According to r2SCAN+U, tetragonal lead nickel fluoride (PbNi2F6) (P42/mnm, #136) has a largest atomic moment of 1.73 μB, a magnetisation of 0.00 T and a lead of parallel spins over the best other order of -64 meV per magnetic atom.
At the PBEsol level, LuTi3N4 (Pm-3m) shows a longitudinal speed of sound in a polycrystal of 8.153 km/s, a transverse speed of sound in a polycrystal of 4.918 km/s and an elastic Debye temperature of 746.3 K.
According to r2SCAN+rVV10, ZnIn2Br4 (P42/mcm) has a volume of 31.0 Å³ per atom.
At the r2SCAN's bands with HSE06's correction to the gap (with spin-orbit coupling) level, CdAs2 (I4122) (temperature: 300, doping: 18) shows a calculated band gap with spin-orbit coupling, negative for an overlap of 0.93 eV.
According to r2SCAN, orthorhombic copper zinc gallium sulfide (CuZn2GaS4) (Pmn21, #31) has a density of 4.26 g/cm³, an energy above competing phases of 7 meV/atom and a cohesive energy of 3.53 eV/atom.
According to r2SCAN, triclinic molybdenum rhenium sulfide (MoRe2S4) (P-1, #2) has a calculated least direct gap of 1.59 eV.
As measured, AlSb (F-43m) has a smallest direct gap of 2.3 eV (300 K). At the LDA level, aluminum antimonide (AlSb) shows a calculated smallest direct gap of 1.355 eV.
According to r2SCAN, InAlP2 (P-4m2) has a mean electron effective mass of 0.32 electron masses.